| Formula | Space group | Functional | Result |
|---|---|---|---|
| Rb2NaAcBr6 | P21/c | r2SCAN+rVV10 | quadrupole coupling size (Na) 0.442 MHz; highest NQR line (Na) 0.242 MHz; field gradient Vzz (Ac) 2.92 ×10²¹ V/m²; field gradient's asymmetry (Ac) 0.47 |
| Na2SrIrO4 | I-4m2 | r2SCAN | quadrupole coupling size (O) 3.71 MHz; highest NQR line (O) 1.11 MHz |
| ScMg2Ni | Cmcm | r2SCAN | quadrupole coupling size (Mg) 5.17 MHz; highest NQR line (Mg) 1.55 MHz; field gradient Vzz (Ni) -4.24 ×10²¹ V/m²; field gradient's asymmetry (Ni) 0.02; quadrupole coupling size (Ni) 16.6 MHz; highest NQR line (Ni) 8.30 MHz |
| La3Sc2Sn3 | P63/mcm | r2SCAN | quadrupole coupling size (Sc) 1.94 MHz; highest NQR line (Sc) 0.416 MHz; field gradient Vzz (Sn) -9.98 ×10²¹ V/m²; field gradient's asymmetry (Sn) 0.65 |
| CaBiTeO6 | P-31c | r2SCAN | quadrupole coupling size (O) 6.30 MHz; highest NQR line (O) 1.68 MHz |
| NaMnBi | P4/nmm | r2SCAN+rVV10 | quadrupole coupling size (Mn) 5.43 MHz; highest NQR line (Mn) 1.63 MHz; field gradient Vzz (Bi) -2.36 ×10²¹ V/m²; field gradient's asymmetry (Bi) 0.00; quadrupole coupling size (Bi) 24.1 MHz; highest NQR line (Bi) 4.02 MHz |
| V3CoN | Cmcm | r2SCAN | quadrupole coupling size (N) 0.350 MHz; highest NQR line (N) 0.264 MHz |
| EuPd3Al2 | P6/mmm | r2SCAN | quadrupole coupling size (Pd) 98.1 MHz; highest NQR line (Pd) 29.4 MHz; field gradient Vzz (Al) -2.45 ×10²¹ V/m²; field gradient's asymmetry (Al) 0.00; quadrupole coupling size (Al) 8.70 MHz; highest NQR line (Al) 2.61 MHz |
| SrRuPdAs2 | I-4m2 | r2SCAN | quadrupole coupling size (Ru) 22.2 MHz; highest NQR line (Ru) 6.65 MHz; field gradient Vzz (As) 4.59 ×10²¹ V/m²; field gradient's asymmetry (As) 0.07; quadrupole coupling size (As) 34.5 MHz; highest NQR line (As) 17.3 MHz |
| La5Ge2Bi2 | Cmce | r2SCAN+rVV10 | quadrupole coupling size (Bi) 144 MHz; highest NQR line (Bi) 22.0 MHz |
| In2HfTeO8 | Cmmm | r2SCAN | quadrupole coupling size (Hf) 4122 MHz; highest NQR line (Hf) 826 MHz; field gradient Vzz (Te) 2.90 ×10²¹ V/m²; field gradient's asymmetry (Te) 0.67 |
| Sc6VO12 | R-3 | r2SCAN | quadrupole coupling size (V) 2.81 MHz; highest NQR line (V) 0.602 MHz |
| MnNiRuZn | P4mm | r2SCAN | quadrupole coupling size (Ni) 16.0 MHz; highest NQR line (Ni) 8.02 MHz; field gradient Vzz (Ru) -2.39 ×10²¹ V/m²; field gradient's asymmetry (Ru) 0.00; quadrupole coupling size (Ru) 26.6 MHz; highest NQR line (Ru) 7.98 MHz |
| BaGaGeH | P3m1 | r2SCAN | quadrupole coupling size (Ga) 11.6 MHz; highest NQR line (Ga) 5.81 MHz; field gradient Vzz (Ge) -9.68 ×10²¹ V/m²; field gradient's asymmetry (Ge) 0.00; quadrupole coupling size (Ge) 45.9 MHz; highest NQR line (Ge) 7.65 MHz |
| BaIn2As2 | R-3m | r2SCAN+rVV10 | quadrupole coupling size (In) 189 MHz; highest NQR line (In) 31.4 MHz; field gradient Vzz (As) -8.37 ×10²¹ V/m²; field gradient's asymmetry (As) 0.00; quadrupole coupling size (As) 62.9 MHz; highest NQR line (As) 31.5 MHz |
| MnScSe3 | R-3 | r2SCAN | quadrupole coupling size (Sc) 0.538 MHz; highest NQR line (Sc) 0.115 MHz; field gradient Vzz (Se) -13.4 ×10²¹ V/m²; field gradient's asymmetry (Se) 0.61 |
| Zr3NiIr2ZnIn2 | Amm2 | r2SCAN | quadrupole coupling size (Zn) 2.73 MHz; highest NQR line (Zn) 0.811 MHz; field gradient Vzz (In) 6.85 ×10²¹ V/m²; field gradient's asymmetry (In) 0.67; quadrupole coupling size (In) 128 MHz; highest NQR line (In) 20.5 MHz |
| C5H9NO | P21/c | r2SCAN+rVV10 | quadrupole coupling size (N) 3.99 MHz; highest NQR line (N) 3.12 MHz |
| TiCrPt6 | P4/mmm | r2SCAN | quadrupole coupling size (Cr) 6.68 MHz; highest NQR line (Cr) 3.34 MHz |
| MnGaSi | I4/mmm | r2SCAN | quadrupole coupling size (Ga) 16.5 MHz; highest NQR line (Ga) 8.24 MHz; field gradient Vzz (Si) -0.66 ×10²¹ V/m²; field gradient's asymmetry (Si) 0.00 |
| TiPd9In2 | P4/mmm | r2SCAN | quadrupole coupling size (In) 18.7 MHz; highest NQR line (In) 3.11 MHz |
| Mn3Co4Ga | I4/mmm | r2SCAN | quadrupole coupling size (Ga) 0.601 MHz; highest NQR line (Ga) 0.300 MHz |
| C15H8BrNS2 | P-1 | r2SCAN+rVV10 | quadrupole coupling size (Br) 546 MHz; highest NQR line (Br) 273 MHz |
| CsScGeCl6 | P312 | r2SCAN+rVV10 | quadrupole coupling size (Sc) 0.842 MHz; highest NQR line (Sc) 0.180 MHz; field gradient Vzz (Ge) 0.22 ×10²¹ V/m²; field gradient's asymmetry (Ge) 0.00; quadrupole coupling size (Ge) 1.02 MHz; highest NQR line (Ge) 0.170 MHz |
| Li2HfI6 | R-3 | r2SCAN+rVV10 | quadrupole coupling size (Hf) 96.1 MHz; highest NQR line (Hf) 20.6 MHz; field gradient Vzz (I) 20.1 ×10²¹ V/m²; field gradient's asymmetry (I) 0.04; quadrupole coupling size (I) 334 MHz; highest NQR line (I) 100 MHz |
| BiAsTe3 | P21/m | r2SCAN+rVV10 | quadrupole coupling size (As) 22.9 MHz; highest NQR line (As) 11.4 MHz |
| Ta2NbGa | P4/mmm | r2SCAN | quadrupole coupling size (Nb) 41.5 MHz; highest NQR line (Nb) 6.92 MHz; field gradient Vzz (Ga) -2.71 ×10²¹ V/m²; field gradient's asymmetry (Ga) 0.00; quadrupole coupling size (Ga) 11.2 MHz; highest NQR line (Ga) 5.61 MHz |
| CsTiP2O7 | P21/c | r2SCAN+U | quadrupole coupling size (Ti) 39.5 MHz; highest NQR line (Ti) 8.45 MHz |
| RbNiPS4 | I4/mcm | r2SCAN+rVV10 | quadrupole coupling size (Ni) 75.7 MHz; highest NQR line (Ni) 37.9 MHz; field gradient Vzz (P) -0.91 ×10²¹ V/m²; field gradient's asymmetry (P) 0.00; field gradient Vzz (S) 15.8 ×10²¹ V/m²; field gradient's asymmetry (S) 0.71 |
| Na2BeGeCl6 | R3 | r2SCAN+rVV10 | quadrupole coupling size (Ge) 34.0 MHz; highest NQR line (Ge) 5.67 MHz |
| TaVSn | I4mm | r2SCAN | quadrupole coupling size (V) 1.22 MHz; highest NQR line (V) 0.260 MHz; field gradient Vzz (Sn) -8.76 ×10²¹ V/m²; field gradient's asymmetry (Sn) 0.00 |
| Sc3Ti2NbN6 | C2/m | r2SCAN | quadrupole coupling size (Nb) 8.35 MHz; highest NQR line (Nb) 1.39 MHz |